DFT results

formula	space group	method	elastic constant C44 [GPa]	Poisson's ratio (Hill average)	longitudinal speed of sound in a polycrystal [km/s]	transverse speed of sound in a polycrystal [km/s]	elastic Debye temperature [K]
LuNiF6	R-3	PET-OMat-S (machine-learned potential)	45.38	-0.041	3.406	2.456	320.2